Computed values

r2SCAN+U run on Cu4FeAl3O8 [#164] finished: maximum local magnetic moment = 3.95 μB, saturation magnetic polarisation J_s = 0.00 T, magnetic energy difference ΔE = E_other − E_FM (lowest-energy other order) = -3 meV per magnetic atom
r²SCAN run on Y2ScIn2 [#127] finished: energy width ΔE of the hyperbolic window = 0.00 eV, average interband ε₂ between 800 and 2500 nm = 40
r²SCAN run on tetragonal CsAuBr3 perovskite [I4/mmm] finished: electron effective mass = 0.19 m_0
r²SCAN run on LiIn5P4Te2 [R3m] finished: shear elastic modulus = 15 GPa, Young's modulus E = 40 GPa